Compound & Symmetry & Functional & Result \\
\hline
PrRu2Al10 & Cmcm & r2SCAN meta-GGA & average Bader charge of Pr 1.34 e; average Bader charge of Ru -5.02 e; average Bader charge of Al 0.87 e \\
TiS₂Cl₂ & C2/m & r2SCAN+rVV10 & average Bader charge of Ti 1.88 e; average Bader charge of S -0.34 e; average Bader charge of Cl -0.60 e \\
Hg₇CdH₁₂ & P-1 & r2SCAN meta-GGA & average Bader charge of Hg -0.02 e; average Bader charge of Cd 0.33 e; average Bader charge of H -0.01 e \\
NaPtUS₃ & Cmcm & r2SCAN meta-GGA & average Bader charge of Na 0.88 e; average Bader charge of Pt -0.24 e; average Bader charge of U 2.07 e; average Bader charge of S -0.90 e \\